La₂CuZn₇ (space group P-4m2)
functional: DFT (r2SCAN)
product of resistivity and electron mean free path along the least favourable axis: 20.9 ×10⁻¹⁶ Ω m²

NaAcPo2 (space group R-3m), (11-20) surface, 9.6 Å film
functional: DFT-PBEsol
E_surf: 0.52 J m⁻²

Ba2ZnSbP (space group P21/m), (001) surface, ending in Ba over Sb, from the bulk band edges
functional: r2SCAN+rVV10
surface electron affinity (EA): 1.71 eV

Ba₂La₄FeCo (space group R3m), 1 + 1 superlattice
functional: WC
remark: doubtful: it includes the strain energy of another functional's geometry
formation enthalpy: 0.13 eV per atom

FeCo2 (space group P4/mmm)
functional: DFT (r2SCAN)
d ln μ/d ln V of the magnetic moment μ: 0.38
bulk modulus: 200 GPa

Ba₂Pt₃O₈ (space group R-3m), at 300 K
functional: DFT (r2SCAN)
phonon frequency at 50% of cumulative κ_lat (grain size 100 nm): 78 cm-1
phonon frequency at 90% of cumulative κ_lat (grain size 100 nm): 222 cm-1

Zn₄Se₃S (space group P-43m), fluorine substitutional on sulfur, in the growth that favours it most
functional: r2SCAN with HSE06 band edges
midgap formation energy: 0.94 eV

Ba₃Cu₄Si₂ (space group C2/m)
functional: DFT (r2SCAN)
elastic tensor component C11: 79.6 GPa
elastic tensor component C12: 22.5 GPa
elastic tensor component C13: 30.6 GPa
elastic tensor component C22: 97.1 GPa
elastic tensor component C23: 28.3 GPa
elastic tensor component C33: 65.5 GPa